Computed values

FeCoPt (P-3m1) by DFT-r2SCAN -> unit cell volume (Z = 2) 78.84 Å³
AcOCl (P4/nmm) by DFT-r2SCAN -> unit cell volume (6 atoms) 129.4 Å³, volume per atom 21.57 Å³
2H-TaSe2 by vdW-DF3-opt2 -> unit cell volume 132.3 Å³, number of formula units Z 2
Cu2Ti4O9 (C2/m) by DFT-r2SCAN -> unit cell volume (60 atoms) 805.8 Å³, volume per atom 13.43 Å³
TaMo2Cr (F-43m) by DFT-r2SCAN -> unit cell volume (Z = 4) 242.2 Å³
Mo4GeSi7 (Pmm2) by DFT-PBEsol -> unit cell volume 161.5 Å³, number of formula units Z 1
wurtzite CdSe by WC -> unit cell volume (4 atoms) 111.5 Å³
Ti2MoCo (Fm-3m) by PET-OMat-S (machine-learned potential) -> unit cell volume (Z = 4) 229.6 Å³